Q: What does r2SCAN+rVV10 with HSE06 band edges give for Ni on W's site in 2H-WSe2 (space group P63/mmc) (remark: further charges may be stable)?
A: The N_unpaired (q = +1) is 1 and the N_unpaired (q = -1) is 1.

Task: estimate the HSE result for Cd2ScGe (space group P4/mmm).
Answer: electronic DOS in a window of about ±0.2 eV centered on the Fermi energy 0.323 states/eV per atom, G_Hill 33.93 GPa, isotropic Young's modulus in the Voigt–Reuss–Hill (VRH) scheme 87.87 GPa, elastic stiffness coefficient c11 127.6 GPa, elastic stiffness coefficient c12 67.93 GPa and elastic stiffness coefficient c13 46.27 GPa

Q: What does r2SCAN+U give for Ca3Co2Si4O14 (space group #8)?
A: The ferroelectric switching barrier (upper bound) is 190 meV per atom.

Task: estimate the r²SCAN result for YCoRuSi2 (space group #119).
Answer: Y-4d N(EF) per eV per Y atom 0.49, Co-3d N(EF) per eV per Co atom 0.46, Ru-4d N(EF) per eV per Ru atom 0.37 and Si-3p N(EF) per eV per Si atom 0.14

Q: What does r²SCAN give for CaZnGa (space group #194)?
A: The width of the photon-energy range with hyperbolic dispersion is 0.00 eV and the average interband dielectric loss factor ε″ over the 800–2500 nm band is 16.

Q: What does HSE give for the (110) SrB4S7 surface (space group #31) (outermost layer B, subsurface S, from the bulk band edges)?
A: The E_vac − E_VBM is 6.75 eV.

Q: What does r2SCAN+rVV10 give for LaF (lanthanum monofluoride) (space group #141)?
A: The magnetization M is 0.00 Bohr magnetons per atom.

Q: What does r2SCAN+rVV10 shifted to the HSE06 gap give for C15H9NO4S (space group P-1)?
A: The refractive index (589 nm, 53° from c) is 1.71, the refractive index at 589 nm in a direction 35° from the a axis is 2.00 and the refractive index (589 nm, 40° from c) is 2.13.

When CdIn2Se4 (phase not stated) is measured, the band gap is 1.55 eV (298 K). When CdIn2Se4 (tetragonal pseudocubic, P-42m) is measured, the density is 5.54 g/cm³. When CdIn2Se4 (α, P-42m) is measured, the smallest direct gap is 1.64 eV (optical absorption).
Task: estimate the HSE06+D3 result for CdIn2Se4 (cadmium indium selenide) (space group #166).
Answer: calculated smallest valence-to-conduction band separation at the same k-point 0.87 eV, calculated band gap with SOC 0.74 eV, theoretical density 5.78 g/cm³ and energy relative to competing phases 45 meV per atom

Q: What does r²SCAN give for Ni4GeSi (space group #187)?
A: The magnetization M is 0.00 Bohr magnetons per atom.

Task: estimate the r2SCAN+rVV10 result for YCu2Ge2 (space group #139).
Answer: theoretical density 7.27 g/cm³, energy relative to competing phases -50 meV per atom, cohesive energy 4.72 eV atom⁻¹ and density of states at the Fermi level 0.22 per eV per atom

Q: What does HSE give for Na4Al4Ge12Si7 (space group I-43m)?
A: The calculated energy gap is 0.85 eV.

Q: What does r²SCAN give for PbO2 (space group Pnma)?
A: The real part of the dielectric function at 633 nm is 6.7 and the imaginary part of the relative permittivity at 633 nm is 3.1.

Q: What does r2SCAN+rVV10 with HSE06 band edges give for Fm-3m YN (100) on Pm-3m PbTiO3 (100)?
A: The hole barrier from YN into PbTiO3 is 0.98 eV and the electron barrier from PbTiO3 into YN is -0.67 eV.

Task: estimate the TASK result for Ba3MgTa2Se9 (space group #164).
Answer: average electron effective mass 0.28 mₑ

Task: estimate the HSE06 with spin–orbit coupling result for hole carriers in BiSb3S6 (space group #11).
Answer: (PF/τ)_max (300 K) 7.2 ×10¹⁰ W/(m K² s), (PF/τ)_max (600 K) 12 ×10¹⁰ W/(m K² s) and (PF/τ)_max (900 K) 16 ×10¹⁰ W/(m K² s)